## C11H15Cl2NO2 (space group P21)
r2SCAN+rVV10 results
second-order elastic constant C44: 5.2 GPa
second-order elastic constant C55: 4.6 GPa
second-order elastic constant C66: 4.3 GPa
second-order elastic constant C15: 3.8 GPa
second-order elastic constant C25: 2.2 GPa
second-order elastic constant C35: 0.7 GPa

## CaRhP (space group P2_13)
r2SCAN results
second-order elastic constant C11: 112 GPa
second-order elastic constant C12: 95.7 GPa
second-order elastic constant C44: 39.7 GPa

## YPt2Ag (space group P4/mmm)
r2SCAN results
second-order elastic constant C11: 204 GPa
second-order elastic constant C12: 113 GPa
second-order elastic constant C13: 118 GPa
second-order elastic constant C33: 236 GPa
second-order elastic constant C44: 64.0 GPa
second-order elastic constant C66: 68.4 GPa

## YScMg14 (space group P4/mmm)
r2SCAN results
second-order elastic constant C11: 64.5 GPa
second-order elastic constant C12: 29.0 GPa
second-order elastic constant C13: 33.1 GPa
second-order elastic constant C33: 54.4 GPa
second-order elastic constant C44: 45.8 GPa
second-order elastic constant C66: 33.8 GPa

## LiFe2F6 (space group P4_2/mnm)
r2SCAN+U results
second-order elastic constant C11: 123 GPa
second-order elastic constant C12: 84.0 GPa
second-order elastic constant C13: 61.2 GPa
second-order elastic constant C33: 135 GPa
second-order elastic constant C44: 40.1 GPa
second-order elastic constant C66: 78.6 GPa

## Ag4ZnIn2 (space group C2/m)
r2SCAN results
second-order elastic constant C44: 32.7 GPa
second-order elastic constant C55: 34.1 GPa
second-order elastic constant C66: 26.7 GPa
second-order elastic constant C15: 8.2 GPa
second-order elastic constant C25: 0.9 GPa
second-order elastic constant C35: -5.5 GPa

## TiCo6Al5 (space group Cmmm)
r2SCAN results
second-order elastic constant C44: 138 GPa
second-order elastic constant C55: 142 GPa
second-order elastic constant C66: 82.5 GPa

## La2Ni5C3 (space group P4/mbm)
r2SCAN results
second-order elastic constant C11: 283 GPa
second-order elastic constant C12: 142 GPa
second-order elastic constant C13: 83.0 GPa
second-order elastic constant C33: 208 GPa
second-order elastic constant C44: 32.7 GPa
second-order elastic constant C66: 67.9 GPa

## TiVO4 (space group Cm)
r2SCAN+U results
second-order elastic constant C11: 201 GPa
second-order elastic constant C12: 106 GPa
second-order elastic constant C13: 155 GPa
second-order elastic constant C22: 332 GPa
second-order elastic constant C23: 122 GPa
second-order elastic constant C33: 341 GPa

## CdSb2O6 (space group P-31m)
r2SCAN results
second-order elastic constant C11: 284 GPa
second-order elastic constant C12: 141 GPa
second-order elastic constant C13: 72.3 GPa
second-order elastic constant C33: 135 GPa
second-order elastic constant C44: 38.8 GPa
second-order elastic constant C15: 2.3 GPa

## Ca2MgSb2 (space group Cmc21)
r2SCAN+rVV10 results
second-order elastic constant C44: 20.5 GPa
second-order elastic constant C55: 33.3 GPa
second-order elastic constant C66: 36.5 GPa

## Al2Si4O10(O2) (space group P-1)
r2SCAN+rVV10 results
second-order elastic constant C11: 210 GPa
second-order elastic constant C12: 68.1 GPa
second-order elastic constant C13: 1.7 GPa
second-order elastic constant C22: 208 GPa
second-order elastic constant C23: 4.3 GPa
second-order elastic constant C33: 61.4 GPa

## Ca2PtCu2 (space group Immm)
r2SCAN results
second-order elastic constant C11: 140 GPa
second-order elastic constant C12: 79.8 GPa
second-order elastic constant C13: 34.6 GPa
second-order elastic constant C22: 127 GPa
second-order elastic constant C23: 41.8 GPa
second-order elastic constant C33: 90.0 GPa

## RbPbI3 (space group Pnma)
r2SCAN+rVV10 results
second-order elastic constant C44: 9.4 GPa
second-order elastic constant C55: 6.8 GPa
second-order elastic constant C66: 13.3 GPa

## SnNb5Se8 (space group C2/m)
r2SCAN results
second-order elastic constant C11: 116 GPa
second-order elastic constant C12: 36.0 GPa
second-order elastic constant C13: 42.2 GPa
second-order elastic constant C22: 158 GPa
second-order elastic constant C23: 48.2 GPa
second-order elastic constant C33: 126 GPa

## Sr2AuAl (space group P21/m)
r2SCAN results
second-order elastic constant C11: 59.3 GPa
second-order elastic constant C12: 28.7 GPa
second-order elastic constant C13: 22.0 GPa
second-order elastic constant C22: 53.5 GPa
second-order elastic constant C23: 23.9 GPa
second-order elastic constant C33: 54.7 GPa